- Sn3SiS8 in C2: revPBE unit cell volume (24 atoms) 740.1 Å³
- ZnCd3In2P2N8 in P1: DFT-PBEsol unit cell volume 204.6 Å³, number of formula units Z 1